Simulation summary

When Ca2CuRhO6 (calcium copper rhodium oxide) (P2_1/c) is calculated with DFT (r2SCAN), the unit-cell volume (Z = 2) is 222.4 Å³.
We ran CHGNet 0.3.0 (machine-learned potential) on tin carbide (SnC) (P6_3mc) and found that its unit-cell volume is 131.7 Å³, its number of formula units Z is 4 and its volume per atom is 16.46 Å³.
We ran DFT (r2SCAN) on NiV3O9 (nickel vanadium oxide) (P-1) and found that its unit-cell volume is 370.0 Å³ and its number of atoms in the cell is 26.
We ran DFT (LDA) on Pb4SSeTe2 (R3m) and found that its unit-cell volume (hexagonal axes, 24 atoms) is 698.3 Å³.
We ran DFT (r2SCAN) on BaBiCuF7 (P-1) and found that its unit-cell volume is 289.8 Å³ and its number of atoms in the cell is 20.
We ran DFT (PBE) on Al3 As1 P1 Sb1 (Imm2) and found that its unit-cell volume (Z = 2) is 295.6 Å³.
When the Mg-Y-Au-Zn compound MgYAu2Zn2 (P-3m1) is calculated with HSE12s, the unit-cell volume is 116.0 Å³ and the number of formula units Z is 1.
When As1 Ga6 P5 (C2) is calculated with DFT (PBE), the unit-cell volume is 511.0 Å³ and the number of formula units Z is 2.
We ran SevenNet-0 (machine-learned potential) on Fe2SeO6 (P42/mnm) (remark: not the ground state) and found that its unit-cell volume is 186.2 Å³, its number of atoms in the cell is 18 and its volume per atom is 10.35 Å³.
We ran DFT (r2SCAN) on NaGeTeO5 (C2/c) and found that its unit-cell volume (Z = 4) is 421.4 Å³ and its volume per atom is 13.17 Å³.
When C2 Ge1 Si2 Sn1 (Cm) is calculated with optB88-vdW, the unit-cell volume is 188.0 Å³, the number of formula units Z is 2 and the volume per atom is 15.67 Å³.
We ran DFT (r2SCAN) on MgHfB4 (magnesium hafnium boride) (P6/mmm) and found that its unit-cell volume (6 atoms) is 58.92 Å³ and its volume per atom is 9.820 Å³.
We ran DFT (r2SCAN) on Cs2AlGaC4O12 (P-1) and found that its unit-cell volume (20 atoms) is 268.3 Å³.
When SrCaZr2O6 (P4mm) is calculated with MACE-MPA-0+D3(BJ) (machine-learned potential), the unit-cell volume is 146.3 Å³ and the number of atoms in the cell is 10.
We ran PET-OMAD-S (machine-learned potential) on CaGaGeH (P3m1) and found that its unit-cell volume is 67.72 Å³ and its number of atoms in the cell is 4.
When olivine FePO4 (Pnma) is calculated with r²SCAN+U, the unit-cell volume (Z = 4) is 275.5 Å³ and the volume per atom is 11.48 Å³.
We ran DFT (r2SCAN) on LiCdGe (lithium cadmium germanide) (P-6m2) and found that its unit-cell volume is 173.4 Å³ and its number of formula units Z is 3.
When W2MoSe9 (tungsten molybdenum selenide) (Cmmm) is calculated with DFT (PBE), the unit-cell volume (Z = 2) is 787.9 Å³.
When Hg4 Se1 Te3 (P-43m) is calculated with DFT (PBE), the unit-cell volume is 282.6 Å³ and the number of formula units Z is 1.
We ran DFT (r2SCAN) on Sr4PbTi3O12 (strontium lead titanium oxide) (Cm) and found that its unit-cell volume is 504.0 Å³, its number of atoms in the cell is 40 and its volume per atom is 12.60 Å³.
We ran AM05 on RbInS2 (rubidium indium sulfide) (I4/mcm) and found that its unit-cell volume is 445.0 Å³, its number of atoms in the cell is 16 and its volume per atom is 27.81 Å³.
We ran r²SCAN+U+rVV10 on GaSnF7 (gallium tin fluoride) (C222_1) and found that its unit-cell volume (36 atoms) is 429.8 Å³.
We ran DFT (r2SCAN) on FeZnGa (C2/m) and found that its unit-cell volume (Z = 4) is 162.5 Å³.
We ran MS1 on the Ta-Cr compound Ta3Cr (P4/mmm) and found that its unit-cell volume (4 atoms) is 64.28 Å³.